| formula | symmetry | case | functional | result |
|---|---|---|---|---|
| ordered In₀.₂₅Ga₀.₇₅P₀.₂₅Sb₀.₇₅ | No. 38 | +1.5% equibiaxial strain in (100) | PET-MAD-S 1.6 (machine-learned potential) | volume 29 Å³/atom |
| La(OH)Br₂ | No. 11 | - | r²SCAN | r2SCAN band gap without spin-orbit coupling 3.91 eV |